DFT results

1. scandium niobate (Cmmm, orthorhombic): MACE-MPA-0 (machine-learned potential) volume of the conventional unit cell 147.6 Å³, number of atoms in the cell 12
2. silver (Fm-3m, cubic): GFN1-xTB (tight binding) volume of the conventional unit cell 75.61 Å³, number of atoms in the cell 4, volume per atom 18.90 Å³
3. Mo2Rh3 (P-3m1, trigonal): GGA-PBEsol cell volume (Z = 2) 144.1 Å³, volume per atom 14.41 Å³
4. Mg5NiIn (P4/mmm, tetragonal): GGA-PBEsol volume of the unit cell 141.3 Å³, number of atoms in the cell 7
5. Al6NAs5 (R3, rhombohedral): r²SCAN cell volume (hexagonal axes) 723.1 Å³, number of atoms in the cell 36, volume per atom 20.09 Å³
6. Ga2In3N5 (R3m, rhombohedral): rMS-RPBEl unit cell volume (hexagonal axes, 30 atoms) 427.0 Å³
7. GeNb3C3Sn (R3m, rhombohedral): PET-OMAD-S (machine-learned potential) unit-cell volume (hexagonal axes, Z = 3) 386.5 Å³
8. Hf5C2 (Cm, monoclinic): r²SCAN unit cell volume 2158 Å³, number of atoms in the cell 126
9. WTi2Se6 (P-31m, trigonal): r²SCAN volume of the conventional unit cell (9 atoms) 195.2 Å³
10. K2TlInCl8 (I-4, tetragonal): r²SCAN cell volume V (24 atoms) 731.5 Å³
11. LN-type zinc metastannate: GGA-PBEsol (remark: doubtful) cell volume (hexagonal axes) 338.7 Å³, number of atoms in the cell 30
12. La2PtAs2 (P6_3/mmc, hexagonal): r²SCAN+rVV10 unit cell volume 251.4 Å³, number of atoms in the cell 10
13. PdRu6 (R-3m): r²SCAN+rVV10 volume of the conventional unit cell (hexagonal axes) 285.9 Å³, number of formula units Z 3, volume per atom 13.62 Å³
14. Pd5CuBi (P4/mmm): GGA-PBEsol unit cell volume 115.3 Å³, number of formula units Z 1, volume per atom 16.47 Å³
15. NbV3Rh12 (Im-3m): r²SCAN unit cell volume 440.1 Å³, number of formula units Z 2
16. Ba2Cd (I4/mmm, tetragonal): r²SCAN+SOC volume of the unit cell (Z = 2) 284.4 Å³